| formula | method | remark | formation energy [eV/atom] |
|---|---|---|---|
| amorphous Si75Ta16La9 oxide | r²SCAN | a learned potential made the glass | -2.985 |
| amorphous Ge11.5As24Se38.1S26.4 (at.%) | r2SCAN+D3 | a learned potential made the glass | -0.110 |
| amorphous Ga14Si9Te10S67 (at.%) | r2SCAN+D3 | a learned potential made the glass | -0.358 |